{"formula": "Co3AlSi5", "sg": "Imm2", "case": "double counting: fixed, bands: r2scan, kelvin: 600, wavelength: 5000", "xc": "r2SCAN+DMFT at 600 K with a fixed double counting, paramagnetic, from the conductivity under 0.5 eV", "DMFT plasma energy from the partial conductivity sum rule with a cutoff of 0.5 eV [eV]": 6.51}